Computed values

Ge4SiC in #119, Ga-for-Ge substitution (next to 2 C and 2 Ge), substituted fraction x = 1/20 / LDA / density of states within about 0.4 eV of the Fermi level: 0.126 states/eV per atom
Hf2IrGa3 in #166 / optPBE-vdW / density of states within about 0.4 eV of the Fermi level: 0.612 states/eV per atom
Ru4IrNiAl6 in P4mm / PBEsol / density of states within about 0.4 eV of the Fermi level: 0.535 states/eV per atom
InGa3N3As in #8, C-for-N substitution (next to 3 Ga and 1 In), substituted fraction x = 1/12 / LDA / density of states within about 0.4 eV of the Fermi level: 0.100 states/eV per atom
Y5Ti3N8 in #166, +1.6% strain along the [1-100] axis, no transverse cell relaxation / AM05 / density of states within about 0.4 eV of the Fermi level: 0.292 states/eV per atom
Hf3Rh2In3 in #157 / SCAN+rVV10 / density of states within about 0.4 eV of the Fermi level: 0.406 states/eV per atom
Fe2Al3Sn in #227 / HISS / density of states within about 0.4 eV of the Fermi level: 0.343 states/eV per atom
Ag8PdZnAl2 in #107, two widely spaced dopants / PBEsol / density of states within about 0.4 eV of the Fermi level: 0.312 states/eV per atom
hexagonal tantalum disilicide / LDA / density of states within about 0.4 eV of the Fermi level: 0.294 states/eV per atom
HfTaS2Se2 in #8, As-for-Se substitution (next to 3 Ta), substituted fraction x = 1/12 / r2SCAN / density of states within about 0.4 eV of the Fermi level: 0.306 states/eV per atom
Hf5Ge3 in #193, Ta-for-Hf substitution (15-fold site), substituted fraction x = 1/20 / HISS / density of states within about 0.4 eV of the Fermi level: 0.390 states/eV per atom
MgZnGaAl2 in #107, Pb-for-Mg substitution, substituted fraction x = 1/5 / mBEEF / density of states within about 0.4 eV of the Fermi level: 0.246 states/eV per atom
Pt2Pd4GeSi2 in P1, Cu substituting for Pt (3-fold site), 1 in 6 / HSE06 / density of states within about 0.4 eV of the Fermi level: 0.132 states/eV per atom
Ba3Mg2Al7 in R-3m, Cd substituting for Al (6-fold site), 1 in 28 / TM / density of states within about 0.4 eV of the Fermi level: 0.465 states/eV per atom
Y2Pd6B in P4/mmm / HISS / density of states within about 0.4 eV of the Fermi level: 0.275 states/eV per atom
tetragonal MnV2O4 in #141 / r²SCAN-L (remark: not the ground state; doubtful: the cells may differ in a second way, such as a distortion that only some of them made, so their differences needn't come from the stated change) / density of states within about 0.4 eV of the Fermi level: 0.634 states/eV per atom